Computed values

When Li2S2SeSn in Cmc2_1, orthorhombic is calculated with r2SCAN, the cell volume V (Z = 4) is 562.6 Å³ and the volume per atom is 23.44 Å³.
We ran PET-OMat-S (machine-learned potential) on FeNb2PtSn2 in I-42d, tetragonal and found that its unit cell volume (24 atoms) is 461.6 Å³.
When TiPtSi2 in Pmn21 is calculated with PBEsol, the cell volume (8 atoms) is 113.3 Å³ and the volume per atom is 14.17 Å³.
When FFeO in Pmn2_1, orthorhombic is calculated with HSE06, the unit cell volume (6 atoms) is 66.30 Å³.
When BN in P63/mmc is calculated with GFN1-xTB (tight binding), the unit-cell volume (4 atoms) is 36.76 Å³.
When Li2Na2O3SZr in Cm, monoclinic is calculated with r2SCAN, the unit cell volume (Z = 2) is 240.6 Å³.
We ran BEEF-vdW on MgS4SiZn in Imma, orthorhombic and found that its cell volume V is 526.0 Å³ and its number of formula units Z is 4.
When IMgNaTe in P3m1, trigonal is calculated with r²SCAN+rVV10, the conventional cell volume (4 atoms) is 132.4 Å³ and the volume per atom is 33.11 Å³.